DFT results

When PtAu2F8 (P-1) is calculated with r²SCAN+rVV10, the electron occupation of the 5d subshell per platinum atom is 7.3, the band center ε_5d − E_VBM of occupied Pt states is -3.57 eV, the electron occupation of the 5d subshell per gold atom is 9.1, the band center ε_5d − E_VBM of occupied Au states is -3.10 eV, the electron occupation of the 2p subshell per fluorine atom is 5.5 and the band center ε_2p − E_VBM of occupied F states is -4.05 eV.
We ran r2SCAN on TiWRh6 (P4/mmm) and found that its electron occupation of the 3d subshell per titanium atom is 2.7, its mean energy of the filled titanium 3d states measured from the Fermi level is -2.57 eV, its electron occupation of the 5d subshell per tungsten atom is 4.7, its mean energy of the filled tungsten 5d states measured from the Fermi level is -3.58 eV, its electron occupation of the 4d subshell per rhodium atom is 8.2 and its mean energy of the filled rhodium 4d states measured from the Fermi level is -3.14 eV.
We ran r2SCAN on LaCoAl (P21/c) and found that its electron occupation of the 5d subshell per lanthanum atom is 2.4, its mean energy of the filled lanthanum 5d states measured from the Fermi level is -2.18 eV, its electron occupation of the 4f subshell per lanthanum atom is 0.3, its mean energy of the filled lanthanum 4f states measured from the Fermi level is -1.31 eV, its electron occupation of the 3d subshell per cobalt atom is 8.0 and its mean energy of the filled cobalt 3d states measured from the Fermi level is -1.62 eV.
When Sc4Mg5Ag (P4/mmm) is calculated with r2SCAN, the electron occupation of the 3d subshell per scandium atom is 2.1, the mean energy of the filled scandium 3d states measured from the Fermi level is -0.87 eV, the electron occupation of the 4d subshell per silver atom is 9.9 and the mean energy of the filled silver 4d states measured from the Fermi level is -5.16 eV.
We ran r2SCAN on Y4Cu3In (R-3m) and found that its electron occupation of the 5p subshell per indium atom is 2.6 and its mean energy of the filled indium 5p states measured from the Fermi level is -1.98 eV.
When Al2Si2O5(OH)4 (Cc) is calculated with r²SCAN+rVV10, the electron occupation of the 3p subshell per aluminum atom is 0.7, the band center ε_3p − E_VBM of occupied Al states is -3.75 eV, the electron occupation of the 1s subshell per hydrogen atom is 0.3, the band center ε_1s − E_VBM of occupied H states is -5.49 eV, the electron occupation of the 3p subshell per silicon atom is 0.9 and the band center ε_3p − E_VBM of occupied Si states is -5.04 eV.
We ran r2SCAN on Ba5RhAu2O (Cmc21) and found that its electron occupation of the 5p subshell per barium atom is 5.9, its mean energy of the filled barium 5p states measured from the Fermi level is -13.89 eV, its electron occupation of the 4d subshell per rhodium atom is 9.1, its mean energy of the filled rhodium 4d states measured from the Fermi level is -1.68 eV, its electron occupation of the 5d subshell per gold atom is 9.9 and its mean energy of the filled gold 5d states measured from the Fermi level is -4.46 eV.
We ran r2SCAN on ZnGa3ON3 (P1) and found that its electron occupation of the 3d subshell per zinc atom is 9.9, its mean energy of the filled zinc 3d states measured from the Fermi level is -6.21 eV, its electron occupation of the 4s subshell per gallium atom is 0.7, its mean energy of the filled gallium 4s states measured from the Fermi level is -7.73 eV, its electron occupation of the 4p subshell per gallium atom is 0.9 and its mean energy of the filled gallium 4p states measured from the Fermi level is -5.02 eV.